First-principles data

When cubic Cs<sub>2</sub>SrPbCl<sub>6</sub> (space group Fm-3m) is calculated with r2SCAN+rVV10, the conduction-band effective mass is 0.77 m_0.
We ran r2SCAN+rVV10 with HSE06 band edges on BaS<sub>3</sub>(001) contacted by Y<sub>2</sub>C<sub>3</sub>(110) (remark: this method failed a lab check: a barrier's change between two metals on one substrate) and found that its barrier height Φ<sub>Bn</sub> is 0.39 eV and its barrier height Φ<sub>Bp</sub> is 2.06 eV.